Calculated properties

- CoGe2Zr in P4/nmm: r²SCAN maximum magnetic moment on an individual atom 0.94 Bohr magnetons, μ0M 0.00 T, abs((N_↑ − N_↓)/(N_↑ + N_↓)) at EF 0.00 %, energy of the lowest non-ferromagnetic order relative to the ferromagnetic state -13 meV per magnetic atom
- V2PdN in R3m: GGA-PBEsol formation energy per atom -0.84 eV/atom
- Ag2CuSb in P4/mmm: r²SCAN cell volume per atom 17.8 Å³ per atom
- α-Na2S2 in P-62m, n-type carriers: r2SCAN + SOC (remark: The undoped crystal's own electrons and holes change the coefficient by 10 μV/K or more up to 10¹⁸ per cm³ at 900 K, and the second set's often at heavier doping and lower temperature too. Those values hang on the gap, and on giving electrons and holes the same relaxation time. r2SCAN usually makes a gap too narrow. HSE06 gives these bands a gap of 1.89 eV) (S²σ/τ)_max at T = 300 K 36 ×10¹⁰ W/(m K² s), (S²σ/τ)_max at T = 600 K 91 ×10¹⁰ W/(m K² s), (S²σ/τ)_max at T = 900 K 140 ×10¹⁰ W/(m K² s)
- Ba2Cu3O7PbY in Cm: HSE06 calculated band-gap energy 2.06 eV
- B2Ho2Na2O10Te in P2_1/c, T = 300 K: r²SCAN 50% thermal conductivity accumulation frequency at 100 nm grain size 64 cm-1, 90% thermal conductivity accumulation frequency at 100 nm grain size 199 cm-1
- VW in Cmmm: r²SCAN Vzz(V) -1.69 ×10²¹ V/m², V quadrupolar asymmetry parameter ηQ 0.54, magnitude of the V quadrupole coupling constant 2.13 MHz, highest nuclear quadrupole resonance frequency of vanadium 0.442 MHz, Vzz(W) 10.5 ×10²¹ V/m², W quadrupolar asymmetry parameter ηQ 0.73
- CaIrLa in Pnma, Sr on the Ca site, substituted fraction x = 1/8: GGA-PBEsol near-Fermi-level density of states (DOS, window half-width ≈ 0.4 eV) 0.629 states/eV per atom